DFT results

At the DFT-r2SCAN level, MnRh4Al5 (P4/mmm) shows a Mn 3d orbital occupancy per atom of 5.9, an occupied Mn 3d band center relative to the Fermi level of -2.38 eV, a Rh 4d orbital occupancy per atom of 8.5, an occupied Rh 4d band center relative to the Fermi level of -3.44 eV, an Al 3p orbital occupancy per atom of 2.1 and an occupied Al 3p band center relative to the Fermi level of -4.51 eV.

According to DFT-r2SCAN, BaCuSn2 (Cmcm) has a Sn 5p orbital occupancy per atom of 3.2 and an occupied Sn 5p band center relative to the Fermi level of -2.28 eV.

According to DFT-r2SCAN, Mg6Ag5Al (Immm) has an Ag 4d orbital occupancy per atom of 9.9, an occupied Ag 4d band center relative to the Fermi level of -5.48 eV, an Al 3p orbital occupancy per atom of 3.5 and an occupied Al 3p band center relative to the Fermi level of -2.76 eV.

At the r2SCAN+rVV10 level, CrSeS (P-3m1) shows a Cr 3d orbital occupancy per atom of 5.0, a band center ε_3d − E_VBM of occupied Cr states of -2.30 eV, a Se 4p orbital occupancy per atom of 4.3, a band center ε_4p − E_VBM of occupied Se states of -3.09 eV, a S 3p orbital occupancy per atom of 4.4 and a band center ε_3p − E_VBM of occupied S states of -3.12 eV.

At the DFT-r2SCAN level, MgAuO2 (Cmmm) shows an Au 5d orbital occupancy per atom of 9.2, an occupied Au 5d band center relative to the Fermi level of -4.70 eV, an O 2p orbital occupancy per atom of 5.2 and an occupied O 2p band center relative to the Fermi level of -4.71 eV.

According to r2SCAN+U, FrRa2Co2F9 (R3m) has a Co 3d orbital occupancy per atom of 7.1, a band center ε_3d − E_VBM of occupied Co states of -2.13 eV, a F 2p orbital occupancy per atom of 5.8 and a band center ε_2p − E_VBM of occupied F states of -3.27 eV.

At the DFT-r2SCAN level, La2Pt2Au3 (C2/m) shows a La 5d orbital occupancy per atom of 2.1, an occupied La 5d band center relative to the Fermi level of -3.16 eV, a La 4f orbital occupancy per atom of 0.2, an occupied La 4f band center relative to the Fermi level of -2.65 eV, a Pt 5d orbital occupancy per atom of 9.0 and an occupied Pt 5d band center relative to the Fermi level of -3.25 eV.

At the r2SCAN+U level, Sr2Fe2O5 (Fmmm) shows a Fe 3d orbital occupancy per atom of 5.7, a band center ε_3d − E_VBM of occupied Fe states of -5.72 eV, an O 2p orbital occupancy per atom of 5.2 and a band center ε_2p − E_VBM of occupied O states of -2.55 eV.